1. MgBi<sub>2</sub> [No. 129]: r2SCAN+rVV10 reflectivity (450 nm) 58 %, reflectivity (550 nm) 61 %, reflectivity (633 nm) 67 %, reflectivity (650 nm) 68 %
2. RbCrSnSe<sub>4</sub> [No. 1], 67% unlike-species pairs, P1 ordering: optB88-vdW (remark: doubtful: it includes the strain energy of another functional's geometry) formation energy -0.73 eV/atom
3. amorphous Hf<sub>0.62</sub>Ti<sub>0.38</sub>O<sub>2</sub>: r2SCAN+rVV10 (remark: a learned potential made the glass) Cahill minimum lattice thermal conductivity at 300 K 1.0 W/(m·K), Cahill-Pohl minimum thermal conductivity at high temperature 1.1 W/(m·K), speed of sound (longitudinal) 5.21 km/s, shear sound velocity 2.73 km/s
4. Rb<sub>2</sub>Hg<sub>2</sub>PuTe<sub>4</sub> [No. 12]: r2SCAN+rVV10 average QTAIM atomic volume of Rb 30.1 Å3, average QTAIM atomic volume of Hg 27.5 Å3, average QTAIM atomic volume of Pu 23.9 Å3, average QTAIM atomic volume of Te 45.6 Å3
5. Ru(0001) on Pb-ended PbTiO3(100) (tetragonal perovskite structure): r2SCAN+rVV10 (remark: this method failed a lab check: a work of adhesion's change between two substrates) work of separation 1.20 J/m², W<sub>adh</sub> (upper limit 2 × metal surface energy) 1.20 J/m², Young's contact angle 129 °
6. Co<sub>2</sub>Al<sub>2</sub>Ge [No. 164]: MACE-MPA-0 (machine-learned potential) isotropic shear modulus μ (Hill approximation) 84.65 GPa, polycrystalline Young's modulus (Hill) 217.0 GPa, elastic stiffness c11 268.3 GPa, elastic stiffness c12 122.9 GPa, elastic stiffness c13 100.2 GPa, elastic stiffness c33 310.6 GPa
7. K₂ZrF₆ [P6̄2m], on the lattice of K2UF6: PET-OMat-S (machine-learned potential) elastic stiffness c44 11.05 GPa, Poisson's ratio (Hill) 0.286, longitudinal wave velocity of the polycrystalline aggregate 3.757 km/s, polycrystalline transverse sound velocity 2.058 km/s, θ<sub>D</sub>^el 270.7 K
8. triclinic Ca₃Y₉Al₁₈CrSiO₄₈ [P1, #1]: r2SCAN+U Si 3p orbital occupancy per atom 0.9, mean energy of the filled silicon 3p states measured from the valence band edge -4.19 eV, O 2p orbital occupancy per atom 5.1, mean energy of the filled oxygen 2p states measured from the valence band edge -2.03 eV